Simulation summary

chalcopyrite copper aluminum telluride was studied in r2SCAN+rVV10, where its interband spacing to the next-higher band at the electron band edge equals 0.20 eV, its smallest energy separation to the next band among states near the valence band maximum equals 0.00 eV, its m_h* along the lightest direction equals 0.53 m_0, its maximum eigenvalue of the hole effective-mass tensor equals 0.58 m_0, its depth of the highest opposite-spin valence state below the valence band maximum equals 0.00 eV and its splitting between the top two valence bands at the VBM equals 0.07 eV.